Calculated properties

r2SCAN predicts that tetragonal La2Ir4ZnGe3 (space group P-4m2) (remark: metallic, and in good metals electrons carry most of the heat) has a Pugh ratio (K/G) of 3.53, a speed of longitudinal sound waves of 4.28 km/s, a shear sound velocity of 1.94 km/s, a Debye sound velocity v_D of 2.19 km/s, a θ_D of 246 K and a theoretical minimum κ_L of 0.65 W/(m K).

r2SCAN+rVV10 predicts that La2Sn2O5 (space group P21/m) has a theoretical density of 6.37 g/cm³, a signed distance to the hull of all other phases (positive above) of 52 meV/atom and a cohesive energy per atom of 6.04 eV/atom.

r2SCAN+U+rVV10 predicts that triclinic V3(O2)F13 (space group P-1) has a bulk modulus B_0 of 12 GPa.

r2SCAN with HSE06 band edges predicts that In on Cd's site in CsRb2CdH5 (space group I4/mcm) has a trap level E_t − E_v (1+/0) of 2.75 eV, a trap depth E_c − E_t (1+/0) of 1.04 eV, a trap level E_t − E_v (0/1-) of 2.82 eV and a trap depth E_c − E_t (0/1-) of 0.96 eV.

r2SCAN gives monoclinic Sr3Zn2Ga4 (space group C2/m) a Zn-site V_zz of 7.26 ×10²¹ V/m², an EFG asymmetry parameter η at the Zn site of 0.03, a magnitude of C_Q(Zn) of 21.4 MHz and a highest pure quadrupole resonance frequency of zinc of 6.43 MHz.

r2SCAN predicts that Ba2LaPd9 (space group R-3m) has an interband imaginary permittivity ε″ at 3 eV of 13 and an interband imaginary permittivity ε″ at 5 eV of 6.9.

r2SCAN+rVV10 predicts that a TiN(100) [Fm-3m]/RbTmO2(10-14) [R-3m] stack, lattice match 2 (remark: this method failed a lab check: work of separation) has a work of separation (WoS) of 0.856 J m⁻².

r2SCAN gives triclinic MnFeB (space group P-1) a B-site V_zz of 0.59 ×10²¹ V/m², an EFG asymmetry parameter η at the B site of 0.09, a magnitude of C_Q(B) of 0.581 MHz and a highest pure quadrupole resonance frequency of boron of 0.291 MHz.

r2SCAN+U+rVV10 gives KMnTiCl6 (space group C2/c) an energy above the ground-state hull of 9 meV/atom and a theoretical density of 2.43 g/cm³.

r2SCAN predicts that tetragonal AuIn2SbTe2 (space group I-4m2) (fixed AgIn2SbTe2 cell) has a minimum optical phonon frequency ω_min at the Γ point (imaginary modes negative) of 19.08 cm⁻¹.

r2SCAN+rVV10 gives a Co2B(101) [I4/mcm]/CuAl2(101) [I4/mcm] stack a work of separation (WoS) of 3.85 J m⁻², a minimum interfacial distance of 2.15 Å and a CPD of -0.0927 eV.

r2SCAN predicts that tetragonal Pu2TcPt3Si4 (space group P-4m2) has an electron occupation of the 6d subshell per plutonium atom of 2.5, an occupied Pu 6d band center relative to the Fermi level of -3.60 eV, an electron occupation of the 5f subshell per plutonium atom of 5.3, an occupied Pu 5f band center relative to the Fermi level of -1.19 eV, an electron occupation of the 4d subshell per technetium atom of 6.4 and an occupied Tc 4d band center relative to the Fermi level of -2.10 eV.